We ran DFT (PBEsol) on SnGe7C4 [C2] (remark: doubtful: the cell and its end members may not have kept one structure) and found that its energy of mixing from Ge2C and Sn2C in the I-4m2 structure is 20.88 meV/atom.